La$_{2}$Pd$_{4}$Sb$_{3}$As (P-4m2); DFT (r2SCAN); mean Bader basin volume (La): 23.1 Å³; mean Bader basin volume (Pd): 20.6 Å³; mean Bader basin volume (Sb): 24.1 Å³; mean Bader basin volume (As): 21.0 Å³
tetragonal AuZr₂HfN (P4/mmm); DFT (r2SCAN); mean Bader basin volume (Hf): 15.1 Å³; mean Bader basin volume (Zr): 14.6 Å³; mean Bader basin volume (Au): 30.7 Å³; mean Bader basin volume (N): 11.8 Å³
PdAuF$_{5}$ (C2/c); DFT (r2SCAN); mean Bader basin volume (Pd): 12.1 Å³; mean Bader basin volume (Au): 20.8 Å³; mean Bader basin volume (F): 14.0 Å³
BaRh2SnAs (I4mm); DFT (r2SCAN); mean Bader basin volume (Ba): 27.6 Å³; mean Bader basin volume (Rh): 19.9 Å³; mean Bader basin volume (Sn): 27.8 Å³; mean Bader basin volume (As): 21.8 Å³